Simulation summary

crystal & space group & functional & energy above hull [meV/atom] & cohesive energy [eV/atom] & states at Fermi level [per eV per atom] & unenhanced Sommerfeld coefficient [mJ/(mol K²)] & density [g/cm³] \\
\hline
Ti$_3$Fe$_2$In & P4/mmm, no. 123 & r²SCAN & 26 & 4.51 & 0.55 & 7.80 & 6.62 \\
Sr$_4$MgIn & P4/mmm, no. 123 & r²SCAN & 49 & 2.09 & 0.58 & 8.22 & 3.22 \\
Sr$_2$Cu$_3$O$_2$Se$_2$ & I4/mmm, no. 139 & r²SCAN & 0.0 & 4.37 & 0.20 & 4.32 & 6.15 \\
Y$_2$Pd$_5$Zn$_5$ & Pmmm, no. 47 & r²SCAN & 19 & 3.70 & 0.44 & 12.5 & 8.42 \\